Task: estimate the r²SCAN result for Sr2Cu3P4 [Ibam].
Answer: number of electrons in occupied 3d states per Cu atom 9.7, centre of gravity of the occupied Cu 3d states with respect to the Fermi energy -3.50 eV, number of electrons in occupied 3p states per P atom 4.2 and centre of gravity of the occupied P 3p states with respect to the Fermi energy -3.83 eV

Q: What does r²SCAN give for A15 AuV₃ (at 600 K)?
A: The frequency at 50% cumulative lattice thermal conductivity is 79 cm^-1 and the frequency at 90% cumulative lattice thermal conductivity is 215 cm^-1.

Q: What does r²SCAN give for Ir₂PdRh₉ [P4/mmm]?
A: The avg. Bader vol. (Rh) is 13.6 Å³, the avg. Bader vol. (Ir) is 15.2 Å³ and the avg. Bader vol. (Pd) is 14.1 Å³.

Task: estimate the r²SCAN result for CoGe₂Mn [P6₃/mmc].
Answer: density 7.79 g/cc, formation energy with respect to competing phases 220 meV per atom, cohesive energy 3.89 eV/atom and total density of states (TDOS) at EF 0.52 per eV per atom

Q: What does r2SCAN+U give for Co₂O₆Te [P4₂/mnm] (at 600 K)?
A: The cubic-to-harmonic force ratio in percent at classical thermal displacements is 17, the 4ph percentage of the scattering rate of heat-carrying modes is 15 and the percentage contribution of tunneling to thermal conductivity is 3.

Q: What does r²SCAN give for AuO₂Rb [Cmcm]?
A: The me* is 1.40 m0.

Q: What does r2SCAN+U give for NiO₄V [C2/c] (temperature: 300) (remark: without scattering by spins)?
A: The lattice thermal conductivity along the most conductive direction at 300 K (BTE, r2SCAN+U) is 14.37 W/m·K, the average κL at 300 K without isotope scattering (r2SCAN+U, phonon BTE) is 10.84 W/m·K, the BTE-calculated LTC along the a axis at 300 K using r2SCAN+U is 13.48 W/m·K, the b-axis κL at 300 K from the phonon BTE with r2SCAN+U is 10.19 W/m·K and the lattice thermal conductivity along the c axis at 300 K (BTE, r2SCAN+U) is 8.38 W/m·K.

Q: What does r²SCAN give for AlBiTi₆ [Amm2]?
A: The magnetic moment is 0.00 Bohr magnetons per atom.